Simulation summary

| compound | symmetry | theory | unit cell volume (hexagonal axes, 24 atoms) [Å³] |
|---|---|---|---|
| Hf2Ta2GaC3 | R-3m, rhombohedral | DFT (r2SCAN) | 322.3 |